Calculated properties

Calculations on hexagonal CuErSi (No. 194) with DFT (r2SCAN) (remark: 4f moments left out) yield a magnetic moment of 0.00 μB/formula unit.